DFT results

At the r2SCAN+U level, MgVO3 (Cmcm) shows a pressure coefficient of the highest-frequency mode of 6.8 cm-1/GPa, a Grüneisen parameter of the highest-frequency mode of 0.82, a minimum of −∂ln ω_i/∂ln V over modes with ω_i ≥ 50 cm-1 of -6.6 and an incompressibility of 120 GPa.